Computed values

| compound | space group | theory | total spin moment per formula unit [μB] |
|---|---|---|---|
| ZnEu₂BaO₅ | Pnma | BLYP | 12.00 |
| Cr2F5 | C2/c | r2SCAN+U | 0.00 |
| B₄As₃P | Pmn2₁ | r²SCAN | 0.00 |
| Sc₂SeS₂ | Immm | r²SCAN | 0.00 |